When LuAuS2 [P6_3/mmc] is calculated with r²SCAN+rVV10, the volume is 24.6 Å³/atom.